DFT results

PBEsol gives Ta10VMo in C2/m a cell volume V of 409.6 Å³ and a number of formula units Z of 2.
r2SCAN gives ZnZrF6 in P-31c a unit cell volume of 218.1 Å³ and a number of formula units Z of 2.
PBEsol+D3(BJ) gives C1 In2 S1 in #156 a unit cell volume of 80.12 Å³, a number of formula units Z of 1 and a volume per atom of 20.03 Å³.
PBE gives MoPt2-type VPt2 in Immm a cell volume (Z = 2) of 88.50 Å³.
PBEsol predicts that Al2 Ba1 Pt1 Si1 in #107 has a cell volume V of 205.3 Å³ and a number of formula units Z of 2.
HSE06 gives ordered PdNiSi0.75Ge0.25 in #107 a cell volume of 304.5 Å³, a number of atoms in the cell of 24 and a volume per atom of 12.69 Å³.
r2SCANh gives Cu1 Nb1 O3 in #12 a conventional cell volume (Z = 8) of 547.2 Å³.
PET-MAD-S 1.6+D3(BJ) (machine-learned potential) predicts that β-HfNCl has a conventional cell volume (hexagonal axes) of 306.0 Å³, a number of atoms in the cell of 18 and a volume per atom of 17.00 Å³.
PET-OMat-S (machine-learned potential) predicts that Ag2 Mg1 Y1 in #123 has a unit cell volume of 86.12 Å³ and a number of formula units Z of 1.
LDA gives Ag1 Al1 in #164 a cell volume (Z = 2) of 63.62 Å³ and a volume per atom of 15.90 Å³.
r2SCAN gives Cs1 Na1 O2 Zn1 in #15 a unit cell volume (20 atoms) of 330.6 Å³.
PBEsol gives chalcopyrite MgSiAs2 a volume of the unit cell of 374.1 Å³ and a number of atoms in the cell of 16.
PBE+U gives Al9 Co2 Eu1 in #191 a cell volume V (12 atoms) of 209.9 Å³.
r2SCAN+rVV10 gives Cr2 Se1 Te2 in #166 a unit cell volume (hexagonal axes) of 355.9 Å³ and a number of formula units Z of 3.
vdW-DF3-opt2 predicts that Zn in Fm-3m has a unit cell volume (4 atoms) of 57.89 Å³.
r2SCAN+rVV10 gives Na4 O18 P6 Sn1 in #1 a cell volume of 372.9 Å³ and a number of formula units Z of 1.